DFT results

HSE06 hybrid DFT predicts that the point defect Co(i) in a-AlN (atomic ratio Al:N = 50:50) (remark: this method failed its lab check in oxides; a learned potential made the glass) has a site-to-site standard deviation of the ε(+2/+1) transition level relative to the valence band maximum of 0.41 eV and a site-to-site standard deviation of the ε(+1/0) transition level relative to the valence band maximum of 0.26 eV.
HSE06 hybrid DFT gives the point defect S(Zr) in a-ZrO (atomic ratio Zr:O = 33.3:66.7) (remark: this method failed its lab check; a learned potential made the glass) a site-to-site standard deviation of the ε(+2/+1) transition level relative to the valence band maximum of 0.38 eV, a site-to-site standard deviation of the ε(+1/0) transition level relative to the valence band maximum of 0.29 eV, a site-to-site standard deviation of the ε(0/-1) transition level relative to the valence band maximum of 0.26 eV and a site-to-site standard deviation of the ε(+2/0) transition level relative to the valence band maximum of 0.31 eV.